DFT-r2SCAN run on AuMn2 in I4/mmm finished: elastic constant C11 = 137 GPa, elastic constant C12 = 112 GPa, elastic constant C13 = 75.1 GPa, elastic constant C33 = 217 GPa, elastic constant C44 = 83.9 GPa, elastic constant C66 = 111 GPa
r2SCAN+U run on BaCoSe2O6 in C2/c finished: elastic constant C46 = -10.8 GPa
DFT-r2SCAN run on GaMn4V3 in Pmmm finished: elastic constant C44 = 45.8 GPa, elastic constant C55 = 104 GPa, elastic constant C66 = 98.3 GPa
DFT-r2SCAN run on AlAg2 in Cm finished: elastic constant C44 = 34.8 GPa, elastic constant C55 = 41.7 GPa, elastic constant C66 = 41.8 GPa, elastic constant C15 = -11.5 GPa, elastic constant C25 = 3.6 GPa, elastic constant C35 = -6.5 GPa
DFT-r2SCAN run on SrGe(PO4)2 in C2/c finished: elastic constant C44 = 75.7 GPa, elastic constant C55 = 45.1 GPa, elastic constant C66 = 57.0 GPa, elastic constant C15 = 17.2 GPa, elastic constant C25 = -1.3 GPa, elastic constant C35 = 5.2 GPa
DFT-r2SCAN run on YbClF in P4/nmm finished: elastic constant C11 = 106 GPa, elastic constant C12 = 40.2 GPa, elastic constant C13 = 48.2 GPa, elastic constant C33 = 81.7 GPa, elastic constant C44 = 37.8 GPa, elastic constant C66 = 38.5 GPa
DFT-r2SCAN run on AuRuLa4 in C2/c finished: elastic constant C11 = 68.4 GPa, elastic constant C12 = 36.0 GPa, elastic constant C13 = 25.5 GPa, elastic constant C22 = 75.4 GPa, elastic constant C23 = 24.5 GPa, elastic constant C33 = 55.2 GPa
DFT-r2SCAN run on Cd2Ca in Imma finished: elastic constant C44 = 12.7 GPa, elastic constant C55 = 23.2 GPa, elastic constant C66 = 14.7 GPa